First-principles data

Task: estimate the r2SCAN result for CaZn3S4 in P3m1.
Answer: density 3.63 g/cm³, energy above competing phases 106 meV/atom and cohesive energy 3.53 eV/atom

Task: estimate the a learned potential result for amorphous Ge26As20Se54.
Answer: density 4.251 g/cm³, number density 33.461 atoms/nm³ and mean coordination 2.731